{"compound": "Zr₄AuAg", "space_group": "P4/mmm, No. 123", "method": "r2SCAN", "conventional cell volume [Å³]": 127.3, "number of formula units Z": 1, "volume per atom [Å³]": 21.22}
{"compound": "Sc3Mg2Co", "space_group": "Cmmm", "method": "r2SCAN", "conventional cell volume [Å³]": 262.9, "number of formula units Z": 2}
{"compound": "Bi2LaInO6", "space_group": "R3", "method": "vdW-DF3-opt2", "conventional cell volume (hexagonal axes) [Å³]": 475.0, "number of formula units Z": 3, "volume per atom [Å³]": 15.83}
{"compound": "Cs₂CaCd₂S₄", "space_group": "C2/m, No. 12", "method": "r2SCAN", "conventional cell volume (Z = 2) [Å³]": 527.2}
{"compound": "ScPd₄PtH₄", "space_group": "Cmmm, No. 65", "method": "PBEsol", "conventional cell volume [Å³]": 202.6, "number of atoms in the cell": 20}
{"compound": "PdZn", "space_group": "Pmmn, No. 59", "method": "HSE06", "conventional cell volume (Z = 2) [Å³]": 58.64}
{"compound": "HgSnF₆", "space_group": "P4/mmm, No. 123", "method": "LDA", "conventional cell volume (Z = 1) [Å³]": 154.5, "volume per atom [Å³]": 19.31}
{"compound": "Na₂Li₂PdO₄", "space_group": "C2/m, No. 12", "method": "r2SCAN", "conventional cell volume (Z = 2) [Å³]": 188.5, "volume per atom [Å³]": 10.47}